Calculated properties

NbOCl3 (space group P-421m)
functional: r2SCAN+rVV10
energy above the ground-state hull: 0.0 meV atom⁻¹
cohesion energy: 4.69 eV atom⁻¹
D_calc: 3.14 g cm⁻³
experiment: NbOCl3 (P42/mnm): density 3.05 g/cm³

cubic GaCo6Y12 (space group #204)
functional: r2SCAN
magnetic moment: 0.06 μ_B/atom

tetragonal TiMn2Si (space group #123)
functional: r2SCAN
G-modulus: 82 GPa

tetragonal HgLuYO2 (space group #107)
functional: optPBE-vdW
DOS within ~0.2 eV of EF: 0.218 states/eV per atom

hexagonal MnWP2 (space group #194)
functional: r2SCAN
abs. cross section per particle volume (small sphere in water, 400–700 nm): 12 μm²/μm³
abs. cross section per particle volume (small sphere in water, 700–1350 nm): 5.3 μm²/μm³

monoclinic Zn2Au2Mn (space group #12)
functional: r2SCAN
theoretical band gap in the presence of spin-orbit coupling: 0.00 eV

tetragonal FeMnZr2 (space group #123)
functional: r2SCAN
number of 4d electrons per zirconium atom in filled states: 3.2
occupied Zr 4d band centre relative to EF: -1.98 eV
number of 3d electrons per manganese atom in filled states: 5.6
occupied Mn 3d band centre relative to EF: -2.72 eV
number of 3d electrons per iron atom in filled states: 6.9
occupied Fe 3d band centre relative to EF: -1.78 eV

monoclinic PtSr2Ba (space group #9)
functional: r2SCAN
bulk modulus: 18 GPa

monoclinic Er2Mo3O10(SeO3)2·H2O (space group #11)
functional: r2SCAN
EFG Vzz (H): 3.50 ×10²¹ V/m²
quadrupole asymmetry parameter for hydrogen: 0.15
magnitude of e²qQ/h at the H site: 0.242 MHz
highest nuclear quadrupole resonance frequency of hydrogen: 0.191 MHz

tetragonal ZnLaPO (space group #129), Li replacing Zn (LiZn)
functional: HSE06
trap level Et − Ev (0/−): 0.02 eV
trap depth Ec − Et (0/−): 1.42 eV

P-4m2 AlGaAs2(100) [zincblende (110)] on Fm-3m CrN(100)
functional: r2SCAN+rVV10
work of interfacial separation: 1.05 J/m^2
shortest nearest-neighbor distance across the interface: 1.95 Å
dipole potential step across the interface: 1.11 eV

Ca2Pd2Zn3 (space group C2/m)
functional: r2SCAN
(ρλ)_max (worst transport axis): 17.8 ×10⁻¹⁶ Ω m²

amorphous Ge37Si24S39
functional: r2SCAN
remark: a learned potential made the glass
εs: 12.806

Er2Rh3Si (space group R-3m)
functional: r2SCAN
shortest Rh–Si bond length: 2.49 Å
shortest Er–Rh bond length: 2.82 Å

tetragonal Cu2Pd9Fe (space group #123)
functional: r2SCAN
E_form: -0.09 eV atom⁻¹

CoAl(110) on NaTaO3(001) (orthorhombic perovskite structure)
functional: r2SCAN+rVV10
interlayer distance at the interface: 1.35 Å

rhombohedral InCrB2O6 (01-12) surface (space group #148)
functional: r2SCAN+U+rVV10
surface energy σ: 1.45 J/m^2

hexagonal AlMgLa3S7 (space group #173), Be replacing Al (BeAl)
functional: r2SCAN with HSE06 band edges
trap level Et − Ev (+/−): 0.63 eV
trap depth Ec − Et (+/−): 2.74 eV

Li2BiSbSe4 (space group P2/m)
functional: r2SCAN with spin–orbit coupling
VB spin splitting: 0.00 meV
valence-band spin-splitting coefficient α: 0.00 eV Å
spin-orbit-induced spin splitting in the conduction band: 0.00 meV
conduction-band spin-splitting coefficient α: 0.00 eV Å

BaHf7IrO16 (space group P1)
functional: r2SCAN0
E_form: -3.45 eV atom⁻¹

trigonal AgAuCl6 (space group #149), under an applied pressure of 0.5 GPa
functional: MS1
theoretical band-gap energy: 0.57 eV

triclinic Y3BaF11 (space group #2)
functional: r2SCAN
mean Ba Bader volume: 22.0 Å³
mean Y Bader volume: 11.9 Å³
mean F Bader volume: 13.2 Å³

monoclinic PdNi3Si4 (space group #11), dilute B replacing Si (BSi)
functional: r2SCAN
remark: with a chemical potential of -0.1 eV for the replaced atom
solution energy E_sol (elemental solute reference): 1.22 eV

Sr2CuFeO6 (space group P4/mmm)
functional: r2SCAN+U
Bader partial charge averaged over Sr sites: 1.64 e
Bader partial charge averaged over Cu sites: 1.39 e
Bader partial charge averaged over Fe sites: 1.96 e
Bader partial charge averaged over O sites: -1.10 e

cubic Cs2SiCl6 (space group #225)
functional: HSE06
atomic volume: 31.4 Å^3/atom

orthorhombic CrAsS (space group #29)
functional: r2SCAN
avg. spin mag. moment per Cr (own + induced): 3 Bohr magnetons

monoclinic SnZnAu6Ba2 (space group #12)
functional: r2SCAN
elastic constant C46: -7.1 GPa

monoclinic SnLa3O (space group #12)
functional: r2SCAN+rVV10
mean La Bader volume: 27.0 Å³
mean Sn Bader volume: 44.1 Å³
mean O Bader volume: 13.2 Å³

tetragonal Sn2AuPt9 (space group #123)
functional: r2SCAN
ε2 at 3 eV excluding the intraband (Drude) term: 16
ε2 at 5 eV excluding the intraband (Drude) term: 6.6

monoclinic W3Mo (space group #10)
functional: r2SCAN
DOS within ~0.2 eV of EF: 0.427 states/eV per atom
mean Fermi speed: 7.942 10⁵ m/s
Drude plasma energy ħω_p averaged over directions: 7.593 eV
⟨ρλ⟩ (orientational average): 8.160 10⁻¹⁶ Ω m²

Ga2AlAsSe3 (space group Cm)
functional: r2SCAN+rVV10
splitting of the top two valence bands: 0.86 eV

Cs2VBr2Cl4 (space group I4/mmm)
functional: r2SCAN+U+rVV10 shifted to the HSE06 gap
n(E ⊥ c) at 589 nm: 2.06
refractive index nc at 589 nm: 2.18